Computed values

Compound, Space group, Functional, Result
Al2S2Se, P-3m1, r²SCAN+D3(BJ)-ATM, unit-cell volume 111.8 Å³; number of formula units Z 1
BiSrNa, P-62m, HSE06, unit cell volume (Z = 3) 302.1 Å³; volume per atom 33.57 Å³
Cr4InMgSe8, F-43m, r2SCAN, cell volume (Z = 4) 1266 Å³
zinc-blende CdTe, F-43m, optB88-vdW, volume of the unit cell 289.0 Å³; number of atoms in the cell 8
Sn3Fe2Cr3, P63/mmc, PBE, cell volume (16 atoms) 265.1 Å³
IrCo3GeSi3, R3, HISS, unit cell volume (hexagonal axes) 270.3 Å³; number of formula units Z 3
Sc2ZrC, R-3m, r2SCAN, "volume of the conventional unit cell (hexagonal axes, Z = 3) 231.2 Å³"
titanium dioxide, Pnma, PBEsol, cell volume 199.1 Å³; number of atoms in the cell 12; volume per atom 16.59 Å³